tetragonal CaMo2O8Sc [I-4, no. 82] by r2SCAN+U → m*_DOS (electrons) 7.4 m_e, effective density of states for electrons at room temperature 5e+20 per cm³, energy of the next same-spin conduction band above the lowest conduction band 0.03 eV, hole density-of-states effective mass 22 m_e, 300 K effective density of valence-band states N_V 2.7e+21 per cm³, VB1–VB2 splitting in the spin channel of the VBM 1.96 eV
tetragonal Bi2NiZr4 [I4/mcm, no. 140] by r²SCAN → shear modulus μ 41.8 GPa, Young's modulus (Y) 108 GPa, Poisson ratio 0.29, crystal density 8.64 g/cm3, bulk modulus under hydrostatic loading 84.9 GPa, A_U 0.13
BiBrTe/ZrS3 bilayer by r2SCAN+rVV10 with HSE06 band edges → conduction band offset of the top layer with respect to the bottom layer 0.0951 eV
triclinic AgF6Sn [P-1, no. 2], biaxial ε_∥ = +3%, (001) plane by PET-OMAD-S (machine-learned potential) → frequency of the lowest Γ-point optical mode (negative values denote imaginary frequencies) 66.28 cm-1